film of Fd-3m HfW2(111) on F-43m InSb(111)A by r2SCAN+rVV10 with HSE06 band edges (remark: this method failed a lab check: a barrier's change between two metals on one substrate) => n-type SBH -0.02 eV
Im-3m Fe(100) on Pm-3m BaZrO3(100) by r2SCAN+rVV10 with HSE06 band edges (remark: this method failed a lab check: a barrier's change between two metals on one substrate) => n-type SBH 1.45 eV, p-type SBH 3.23 eV
film of P63/mmc Ti2InN(0001) on R-3m KLuS2(0001) by r2SCAN+rVV10 with HSE06 band edges (remark: this method failed a lab check: a barrier's change between two metals on one substrate) => n-type SBH 3.04 eV, p-type SBH 0.241 eV
Cr(110)–BaO-terminated BaSnO3(001) interface by r2SCAN+rVV10 with HSE06 band edges (remark: the interface didn't stay intact) => n-type SBH -0.99 eV
film of Pmmn Ag3Sn(001) on I41/a NbO2(100) by r2SCAN+rVV10 with HSE06 band edges (remark: this method failed a lab check: a barrier's change between two metals on one substrate) => n-type SBH 0.45 eV, p-type SBH 1.07 eV
Bi(0001)–YVO4(100) interface by r2SCAN+rVV10 with HSE06 band edges => n-type SBH 0.33 eV
Eu/GaP(100) stack by r2SCAN with HSE06 band edges (remark: this method failed a lab check: a barrier's change between two contacts on one III–V crystal; this method failed a lab check: a barrier's change between two nitrides or other such compounds on Si or Ge) => n-type SBH 0.944 eV, p-type SBH 1.29 eV
film of Fm-3m Au(110) on I-43d Bi4Si3O12(110) by r2SCAN+rVV10 with HSE06 band edges (remark: this method failed a lab check: a barrier's change between two metals on one substrate) => n-type SBH 2.14 eV, p-type SBH 2.70 eV